DFT results

[GGA-PBEsol] trigonal indium(I) selenide (space group P-3m1, trigonal): volume of the unit cell = 78.75 Å³, number of formula units Z = 1, volume per atom = 26.25 Å³